{"formula": "CrPd2O6", "sg": "C2/m, No. 12", "case": "atomically thin sheet, 2-layer stack", "xc": "PBEsol+DMFT", "Sommerfeld parameter γ [mJ/(mol K²)]": 70.560}
{"formula": "HfCr6P4", "sg": "P-6m2, No. 187", "xc": "PBEsol+DMFT", "Sommerfeld parameter γ [mJ/(mol K²)]": 35.08}
{"formula": "Sc3GaCN", "sg": "P-3m1, No. 164", "xc": "DFT-r2SCAN", "energy above the convex hull [meV/atom]": 115, "cohesive energy of the solid [eV per atom]": 5.63, "electronic density of states at the Fermi level N(EF) [per eV per atom]": 0.44, "bare Sommerfeld coefficient [mJ/(mol K²)]": 6.18, "mass density [g/cm³]": 4.24}
{"formula": "NbMoCo10", "sg": "R-3", "xc": "PBEsol+DMFT", "Sommerfeld parameter γ [mJ/(mol K²)]": 95.47}
{"formula": "Ca5PuTe6", "sg": "C2/m, No. 12", "xc": "r²SCAN+rVV10", "energy above the convex hull [meV/atom]": 24, "cohesive energy of the solid [eV per atom]": 4.31, "electronic density of states at the Fermi level N(EF) [per eV per atom]": 0.38, "bare Sommerfeld coefficient [mJ/(mol K²)]": 10.8, "mass density [g/cm³]": 5.22, "ΔHf (incl. SOC) [eV per atom]": -1.796}
{"formula": "Sc2HfPd5", "sg": "Pbam, No. 55", "xc": "DFT-r2SCAN", "energy above the convex hull [meV/atom]": 52, "cohesive energy of the solid [eV per atom]": 5.21, "electronic density of states at the Fermi level N(EF) [per eV per atom]": 0.54, "bare Sommerfeld coefficient [mJ/(mol K²)]": 10.08, "mass density [g/cm³]": 9.78, "ΔHf (incl. SOC) [eV per atom]": -0.841}
{"formula": "NbV2Ga", "sg": "P4_2/mmc, No. 131", "case": "double counting: fixed, bands: r2scan, kelvin: 600", "xc": "r²SCAN+DMFT at 600 K with a fixed double counting", "relative DMFT spectral weight of the magnetic ions at the poorer gap edge (taken as 0 for no gap or a gap set by a wide band) [%]": 0.00, "electronic heat capacity coefficient by DMFT [mJ/(mol K²)]": 22.0}
{"formula": "Zr4RhAg", "sg": "P4/mmm, No. 123", "xc": "DFT-r2SCAN", "energy above the convex hull [meV/atom]": 0.0, "cohesive energy of the solid [eV per atom]": 5.53, "electronic density of states at the Fermi level N(EF) [per eV per atom]": 0.60, "bare Sommerfeld coefficient [mJ/(mol K²)]": 8.52, "mass density [g/cm³]": 7.83}
{"formula": "BiCdS2Cl", "sg": "Pnma, No. 62", "xc": "DFT-r2SCAN", "CV at 50 K [J/(mol K)]": 47.5, "CV at 100 K [J/(mol K)]": 84.0, "CV at 200 K [J/(mol K)]": 110.5, "CV at 298 K [J/(mol K)]": 118.0, "CV at 600 K [J/(mol K)]": 123.0, "CV at 1000 K [J/(mol K)]": 124.0}
{"formula": "Ba2ThSe4", "sg": "Pbam, No. 55", "xc": "r²SCAN+rVV10, harmonic, at constant volume", "molar heat capacity at constant volume at 298 K (harmonic, r²SCAN) [J/(mol K)]": 170.1}
{"formula": "Cr2Se3", "sg": "P-1, No. 2", "xc": "DFT-r2SCAN", "energy above the convex hull [meV/atom]": 8, "cohesive energy of the solid [eV per atom]": 3.74, "electronic density of states at the Fermi level N(EF) [per eV per atom]": 0.05, "bare Sommerfeld coefficient [mJ/(mol K²)]": 0.60, "mass density [g/cm³]": 5.56, "experimental value": "Cr2Se3 (M (monoclinic, I2/m), C2/m): density = 5.8 g/cm³; Cr2Se3 (phase not stated): cohesive energy = 3.47 eV per atom (heats of formation)"}
{"formula": "PtZr6N4", "sg": "Cmcm", "xc": "DFT-r2SCAN", "energy above the convex hull [meV/atom]": 24, "cohesive energy of the solid [eV per atom]": 7.02, "electronic density of states at the Fermi level N(EF) [per eV per atom]": 0.38, "bare Sommerfeld coefficient [mJ/(mol K²)]": 9.8, "mass density [g/cm³]": 8.37, "ΔHf (incl. SOC) [eV per atom]": -1.658}
{"formula": "La3Zn2Ga4", "sg": "C2/m, No. 12", "xc": "DFT-r2SCAN", "energy above the convex hull [meV/atom]": 29, "cohesive energy of the solid [eV per atom]": 3.56, "electronic density of states at the Fermi level N(EF) [per eV per atom]": 0.60, "bare Sommerfeld coefficient [mJ/(mol K²)]": 12.69, "mass density [g/cm³]": 6.40}
{"formula": "Al2Se3", "sg": "Cc, No. 9", "xc": "r²SCAN+rVV10", "S_vib(50 K) [J/(mol K)]": 19.0, "S_vib(100 K) [J/(mol K)]": 54.5, "S_vib(200 K) [J/(mol K)]": 112.5, "S_vib(298 K) [J/(mol K)]": 155.0, "S_vib(600 K) [J/(mol K)]": 237.0, "S_vib(1000 K) [J/(mol K)]": 299.5, "experimental value": "standard entropy = 154.8 J/(mol K) (monoclinic, 298.15 K)"}
{"formula": "Ti2CrIn", "sg": "P4/mmm, No. 123", "xc": "DFT-r2SCAN", "energy above the convex hull [meV/atom]": 35, "cohesive energy of the solid [eV per atom]": 3.95, "electronic density of states at the Fermi level N(EF) [per eV per atom]": 0.34, "bare Sommerfeld coefficient [mJ/(mol K²)]": 3.24, "mass density [g/cm³]": 6.61}
{"formula": "Hf2Pd2Sn", "sg": "P4/mbm, No. 127", "xc": "DFT-r2SCAN", "energy above the convex hull [meV/atom]": 65, "cohesive energy of the solid [eV per atom]": 5.51, "electronic density of states at the Fermi level N(EF) [per eV per atom]": 0.40, "bare Sommerfeld coefficient [mJ/(mol K²)]": 4.75, "mass density [g/cm³]": 12.07, "ΔHf (incl. SOC) [eV per atom]": -0.671}